α-C2S (space group P3̄m1, #164) by HSE => calculated bandgap 5.11 eV
Ca₃RhZn (space group Pmmn, #59) by r²SCAN => ħω_p 3.75 eV, rms Fermi velocity ⟨v_F²⟩^(1/2) 5.31 ×10⁵ m/s, ρ_0λ product 19.7 ×10⁻¹⁶ Ω m², plasma frequency along the direction where it is lowest 2.80 eV, Drude plasma energy (maximum over directions) 4.57 eV, electrical resistivity times electron mean free path (ρ·λ) for transport along the best axis 14.3 ×10⁻¹⁶ Ω m²
Ca₂PdGa₂ (space group C2/m, #12) by r²SCAN => palladium electric field gradient (V_zz) 5.63 ×10²¹ V/m², palladium electric field gradient (EFG) asymmetry parameter 0.19, size of the Pd NMR quadrupolar coupling C_Q 89.8 MHz, position of the highest-frequency peak in the palladium NQR spectrum 26.8 MHz
Fe2Ni2Cu (space group C2/m) by r²SCAN => ratio of absorption cross-section to particle volume for a small sphere suspended in water at wavelengths of 400 to 700 nm 15 μm²/μm³, ratio of absorption cross-section to particle volume for a small sphere suspended in water at wavelengths of 700 to 1350 nm 5.1 μm²/μm³
Sc₆As₅S (space group C2/m, #12) by r²SCAN => calculated bandgap 0.00 eV
Sr₂MgBiSb (space group Cmc2₁, #36), at 300 kelvin by r²SCAN+rVV10 => lattice thermal conductivity along the a axis within a single 100 nm grain 1.6 W m-1 K-1, intragrain lattice thermal conductivity along b for a grain size of 100 nm 0.90 W m-1 K-1, lattice thermal conductivity along the c axis within a single 100 nm grain 1.2 W m-1 K-1
KTlUCl₆ (space group P3̄1c, #163) by HSE => calculated bandgap 3.18 eV
CaWF₅ (space group P2₁/c, #14) by r²SCAN+U => volume 15.5 Å3/atom
HgCdSnGeAs₄ (space group I4̄, #82) by r²SCAN+rVV10 => K_0 60 GPa
AgZn₅ (space group P6̄2m, #189) by GGA-PBEsol => C33 158.8 GPa, C44 61.09 GPa, ħω_p (directional average) 6.713 eV, ħω_p,ab 5.980 eV, c-axis Drude plasma frequency 7.980 eV, ⟨ρλ⟩ (orientational average) 14.66 10⁻¹⁶ Ω m²
SrScAgSSe2 (space group Cmcm), (110) surface, 7.7 Å film by r²SCAN => surface energy 0.60 J/m^2
Ra₆NpO₈ (space group Fm3̄m, #225) by r²SCAN+U => E_above_hull 32 meV atom⁻¹, crystallographic density D_x 8.08 g/cm3
YbPo (space group Fm3̄m, #225), (111)-oriented surface, terminated by a half-occupied layer of Yb over Po by r²SCAN+rVV10 => work function φ 2.49 eV
amorphous HfO2, Li on Hf's site, mean over sites by r²SCAN (remark: the same calculation in HSE06 failed its lab check; a learned potential made the glass) => (-/2-) defect level above the top of the valence band 1.13 eV, (2-/3-) defect level above the top of the valence band 0.98 eV, (-/3-) defect level above the top of the valence band 1.06 eV
MgGa2SiAs4 (space group I-42m), Si vacancy by r²SCAN with HSE06 band edges (remark: further charges may be stable) => no. of unpaired e⁻ (charge +2) 0.00, no. of unpaired e⁻ (charge 0) 0.00, no. of unpaired e⁻ (charge -1) 1
P6/mmm SrAg5(10-10) on Fdd2 Sr3P4(010) by r²SCAN+rVV10 (remark: this method failed a lab check: work of separation) => W_sep 1.01 J/m^2
Mg5Au4Al4 (space group I4/m) by r²SCAN => ħω_p 5.75 eV, rms Fermi velocity ⟨v_F²⟩^(1/2) 8.75 ×10⁵ m/s, ρ_0λ product 13.9 ×10⁻¹⁶ Ω m², plasma frequency along the direction where it is lowest 5.22 eV, Drude plasma energy (maximum over directions) 6.69 eV, electrical resistivity times electron mean free path (ρ·λ) for transport along the best axis 11.3 ×10⁻¹⁶ Ω m²
Sc₂Cu₆Al (space group P3̄m1, #164) by r²SCAN => interband ε_2 at 0.5 eV 107, interband ε_2 at 0.75 eV 70, interband ε_2 at 1 eV 51, interband ε_2 at 1.25 eV 37, interband ε_2 at 1.5 eV 21, interband ε_2 at 2 eV 11
FeNiSb₆ (space group Pn3̄, #201) by r²SCAN => crystallographic density D_x 7.46 g/cm3, E_hull (compound itself excluded from the hull) -10 meV atom⁻¹, atomization energy per atom 3.16 eV/atom, DOS at the Fermi level 0.00 per eV per atom [measured: Fe0.5Ni0.5Sb3 (alloy, skutterudite, Im-3): density = 7.47 g/cm³ (298 K, X-ray density)]
Ta2Pt9In (space group P4/mmm) by r²SCAN => ΔE_f -0.64 eV/atom
B₂O₃-SiO₂-Al₂O₃ glass (42.5 mol% SiO₂ and 11.8 mol% Al₂O₃, balance B₂O₃) by r²SCAN (remark: a learned potential made the glass) => dielectric constant κ (static) 4.072
Sr3Pd2Zn2P4 (space group P-3m1) by r²SCAN => bare intraband plasma frequency ħω_p 3.58 eV, minimum Drude plasma frequency over polarization directions 0.19 eV, position of the lowest plasmon resonance 1.50 eV, interband threshold energy E_ib 0.61 eV, width of the transparency window above the plasmon 0.00 eV, solar absorptivity of the opaque material 61 %
Mg₂SnGeN₄ (space group Pmn2₁, #31), H at an interstitial site (Hᵢ), at the defect's most favorable μ limit by r²SCAN with HSE06 band edges => energy of defect formation with the Fermi level at the gap centre 0.58 eV
CaSc₂VO₆ (space group P1, #1) by r²SCAN+U => calcium electric field gradient (V_zz) 3.60 ×10²¹ V/m², calcium electric field gradient (EFG) asymmetry parameter 0.09, size of the Ca NMR quadrupolar coupling C_Q 3.55 MHz, position of the highest-frequency peak in the calcium NQR spectrum 0.760 MHz, vanadium electric field gradient (V_zz) 6.70 ×10²¹ V/m², vanadium electric field gradient (EFG) asymmetry parameter 0.03
NbGeSb (space group Pnma, #62) by r²SCAN => ΔE_f -0.34 eV/atom
LiNi₂IO₆ (space group R3, #146) by r²SCAN+rVV10 => ΔE_f -1.11 eV/atom
C₂F₆Zn (space group P2₁/c, #14), 2 GPa by DSH => calculated direct gap E_g,dir 10.67 eV
MgMnIr₂ (space group R3̄m, #166) by HSE12s => volume 14.4 Å3/atom
Ba₃Mo₂O₈ (space group C2, #5) by r²SCAN+U and HSE06 (remark: signs depend on the cell's orientation) => piezoelectric tensor component e34 -0.35 C/m², piezoelectric tensor component e36 -0.19 C/m²
Mn₃Ni (space group I4/mmm, #139) by r²SCAN => K_0 110 GPa
TiMoSi₄ (space group F222, #22) by r²SCAN => volume 13.7 Å3/atom
GdRhSi3 (space group I4mm) by r²SCAN => stiffness coefficient c11 198 GPa, stiffness coefficient c12 83.9 GPa, stiffness coefficient c13 92.6 GPa, stiffness coefficient c33 230 GPa, stiffness coefficient c44 68.3 GPa, stiffness coefficient c66 54.7 GPa